{"formula": "HfMoTe2S2", "sg": "P-3m1", "xc": "rev-vdW-DF2", "cell volume [Å³]": 285.8, "number of atoms in the cell": 12}
{"formula": "thallium fluoride", "sg": "No. 216", "xc": "DFT-PBEsol", "volume of the unit cell [Å³]": 215.5, "number of formula units Z": 4}
{"formula": "Li₄CuZnGe₂", "sg": "No. 115", "xc": "r2SCAN+rVV10", "unit cell volume (Z = 1) [Å³]": 106.9, "volume per atom [Å³]": 13.36}
{"formula": "iridium monoboride", "sg": "No. 187", "xc": "MACE-MPA-0 (machine-learned potential)", "unit cell volume (Z = 1) [Å³]": 21.36}
{"formula": "Mo₂S₂ICl", "sg": "No. 44", "xc": "HSE06+D3", "unit cell volume [Å³]": 478.8, "number of atoms in the cell": 24}
{"formula": "CaScCu₂Pb₂", "sg": "No. 164", "xc": "r2SCAN-L", "volume of the unit cell [Å³]": 133.8, "number of formula units Z": 1}
{"formula": "SrMn(CO3)2", "sg": "R-3", "xc": "r2SCAN+U", "volume of the conventional unit cell (hexagonal axes) [Å³]": 364.2, "number of atoms in the cell": 30}
{"formula": "LaTaO4", "sg": "P4/nbm", "xc": "DFT-HSE06", "unit-cell volume (Z = 2) [Å³]": 166.4}
{"formula": "MnCuZn₆", "sg": "No. 123", "xc": "DFT-HSE06", "cell volume V (8 atoms) [Å³]": 115.3}
{"formula": "Heusler TiFe₂Ga", "xc": "DFT-PBEsol", "unit cell volume (Z = 4) [Å³]": 190.1}
{"formula": "Sc₅Sn₃", "sg": "No. 193", "xc": "r2SCAN0", "cell volume V (Z = 2) [Å³]": 371.0}
{"formula": "Hg4SSeTe2", "sg": "I-42m", "xc": "r2SCAN+D3(BJ)-ATM", "unit-cell volume [Å³]": 497.3, "number of formula units Z": 2}